Computed values

At the rSCAN level, zinc-blende beryllium telluride shows a unit-cell volume of 181.0 Å³ and a number of formula units Z of 4. According to DFT (LDA), SbVC2 (P6_3mc, #186) has a unit-cell volume (Z = 2) of 107.7 Å³ and a volume per atom of 13.46 Å³. According to r2SCAN+rVV10, TiGa15Bi8P8 (C2, #5) has a unit-cell volume of 1609 Å³ and a number of atoms in the cell of 64. At the r2SCAN+rVV10 level, LaSn2 (I4_1/amd, #141) shows a unit-cell volume (Z = 4) of 366.1 Å³ and a volume per atom of 30.51 Å³.